Simulation summary

With r2SCAN meta-GGA, we obtain for orthorhombic HfCrB4 in #65 a cell volume V of 213.1 Å³ and a number of formula units Z of 4.
Calculations on orthorhombic Ca2Cu2AsSb in #59 with PET-OMAD-S (machine-learned potential) yield a unit cell volume of 251.0 Å³, a number of formula units Z of 2 and a volume per atom of 20.91 Å³.
With mBEEF, we obtain for rhombohedral HfTeH2 in #160 a cell volume (hexagonal axes, Z = 3) of 162.0 Å³.
Calculations on tetragonal In2AlP3 in #119 with optB88-vdW yield a cell volume (12 atoms) of 291.8 Å³.